Computed values

PdCu14Al (space group Amm2, no. 38) | DFT-r2SCAN | E_f -0.1 eV atom⁻¹
KNaGeO3 (space group Pna2_1, no. 33), absolute temperature 300 K | DFT-r2SCAN | median MFP of heat-carrying phonons 10 nm | thermal-conductivity-weighted median phonon group velocity 2.5 km s⁻¹ | κ-weighted median phonon relaxation time 3.6 ps
ordered NbSSe0.5Te0.5 (space group Pm, no. 6), lattice fixed to that of Ti2S2SeTe | DFT-HSE06 | DOS within ~0.2 eV of EF 0.512 states/eV per atom
HgTl2PbCl4 (space group C2/m, no. 12), (100) biaxial strain, ε = -2% | DFT-PBEsol | calculated band gap 1.5 eV
CdInPuBr6 (space group P-31c, no. 163) | DFT-HSE06 | calculated smallest direct band-gap energy Eg,dir 2.67 eV
Na2CaPbBr6 (space group R3, no. 146) | r2SCAN+rVV10 | electron density-of-states effective mass 1.5 m_0 | Nc at 300 K 4.7e+19 per cm³ | energy separation to the next conduction band 0.26 eV | mh* 3.8 m_0 | density of states effective mass of holes 9.0 m_0 | VB effective density of states at 300 K 6.8e+20 per cm³
Ca4MgO5 (space group I4, no. 79) | r2SCAN+rVV10 | compression modulus 120 GPa
AlTiN2 (space group P4/mmm) | DFT-r2SCAN | ΔVZP/V_static 0.91 % of volume | mean atomic volume Vat (T = 300 K) 9.12 Å³/atom | mass density at 300 K 4.68 g/cc | static bulk modulus B0 277 GPa | bulk modulus of elasticity at 0 K 268 GPa | bulk modulus of elasticity at 300 K 265 GPa
Sr2YTaO6 (space group P2_1/c, no. 14), substitutional nitrogen on the oxygen site, Wyckoff site 4e at 0.35, 0.23, 0.04, growth conditions giving the lowest defect formation energy | r2SCAN with HSE06 band edges (remark: further charges may be stable) | formation energy for EF in the middle of the band gap 1.56 eV
Ti4VMo (space group Amm2, no. 38) | r2SCAN+SOC (remark: doubtful: it includes the strain energy of another functional's geometry) | V5Mo–Ti5Mo mixing energy (Cmmm endmembers as reference) 70.44 meV/atom
MgPd3 (space group Imm2, no. 44) | DFT-r2SCAN | elastic shear modulus 45 GPa | Young modulus 122 GPa
V8Au (space group I4/mmm, no. 139), +2% biaxial strain in (001), no Poisson relaxation | DFT-r2SCAN | frequency of the lowest Γ-point optical mode (negative values denote imaginary frequencies) 105.2 cm⁻¹